Calculated properties

BaFe₂PAs (space group #42); HISS+SOC; unit cell volume (Z = 4): 363.6 Å³; volume per atom: 18.18 Å³
TiTe (space group #62); MACE-MPA-0 (machine-learned potential); conventional cell volume: 171.5 Å³; number of formula units Z: 4; volume per atom: 21.43 Å³
CaPdAu (space group #74); DFT-r2SCAN; unit cell volume: 238.5 Å³; number of atoms in the cell: 12
Sn4SiGe5 (space group R3m); DFT-HSE06; unit cell volume (hexagonal axes): 818.4 Å³; number of formula units Z: 3
ScMgZn₂ (space group #63); DFT-r2SCAN; volume of the unit cell: 283.8 Å³; number of atoms in the cell: 16; volume per atom: 17.74 Å³
GaAl₂P₃ (space group #31); DFT-r2SCAN; volume of the unit cell: 245.5 Å³; number of atoms in the cell: 12
KCdSb (space group P63/mmc); PET-OMAD-S+D3(BJ) (machine-learned potential); unit cell volume: 187.7 Å³; number of formula units Z: 2; volume per atom: 31.29 Å³
GeTiCSn (space group #25); DFT-PBE; conventional cell volume: 78.77 Å³; number of formula units Z: 1
Sb₂S₃ (space group #167); DFT-r2SCAN; cell volume V (hexagonal axes): 842.9 Å³; number of formula units Z: 6
CePt2Zn3 (space group P6/mmm); DFT-r2SCAN (remark: doubtful); unit cell volume (6 atoms): 105.9 Å³
SnSc₄Te₇ (space group #164); rVV10; volume of the unit cell (Z = 1): 374.7 Å³
ZnSc2O (space group R-3m); r²SCAN+rVV10; cell volume V (hexagonal axes): 181.0 Å³; number of atoms in the cell: 12
CaLaMn4As4 (space group P4/mmm); SevenNet-0 (machine-learned potential); cell volume V: 183.2 Å³; number of atoms in the cell: 10
In₂GaP₂As (space group #44); DFT-PBE; volume of the conventional unit cell (12 atoms): 306.0 Å³
RbCdBrCl2 (space group P4/mbm); r²SCAN+rVV10; cell volume V: 570.2 Å³; number of atoms in the cell: 20
BaCdGe (space group P63/mmc); DFT-PBE; unit-cell volume: 187.4 Å³; number of atoms in the cell: 6; volume per atom: 31.23 Å³
Hf₄C₂O (space group #12); DFT-r2SCAN; cell volume: 194.3 Å³; number of atoms in the cell: 14; volume per atom: 13.88 Å³
Ge₇SbO₁₅F (space group #1); DFT-HSE06; unit cell volume (Z = 1): 414.2 Å³
chondrodite (Mg₅Si₂O₈F₂); DFT-r2SCAN; conventional cell volume: 355.3 Å³; number of atoms in the cell: 34
IrSnO4 (space group Cmmm); SevenNet-l3i5 (machine-learned potential); cell volume V: 142.8 Å³; number of atoms in the cell: 12
V₃Mo₂Rh (space group #123); DFT-r2SCAN; unit cell volume: 84.51 Å³; number of atoms in the cell: 6
MgCu₃Ni₄O₈ (space group #166); PBE+U; unit-cell volume (hexagonal axes): 456.0 Å³; number of atoms in the cell: 48; volume per atom: 9.500 Å³
Cd₂HgS₃ (space group #156); Stillinger-Weber (force field); unit-cell volume (Z = 2): 299.2 Å³
LiAgIn2S4 (space group I-4); DFT-PBEsol; unit cell volume (Z = 2): 370.1 Å³
Mn3Zn2Ge5 (space group P212121); DFT-r2SCAN; unit cell volume: 629.6 Å³; number of formula units Z: 4
BaSmFe₂O₅ (space group #123); r²SCAN+U; unit cell volume (Z = 1): 117.9 Å³
RuOCl₂·2H₂O (space group #12); r²SCAN+rVV10; conventional cell volume: 238.6 Å³; number of formula units Z: 2; volume per atom: 11.93 Å³
Cr₃Rh (space group #221); PET-OMat-S (machine-learned potential); unit cell volume (Z = 1): 49.34 Å³; volume per atom: 12.33 Å³
KF·4H₂O (space group #14); r²SCAN+rVV10; unit cell volume (56 atoms): 572.9 Å³
GdRuPO (space group P4/nmm); DFT-PBE; cell volume V (Z = 2): 129.2 Å³
Ca₃Li₂Zn₂P₄ (space group #164); DFT-r2SCAN; cell volume: 210.1 Å³; number of atoms in the cell: 11
RbAgAlF₆ (space group #5); DFT-r2SCAN; cell volume V: 306.6 Å³; number of atoms in the cell: 18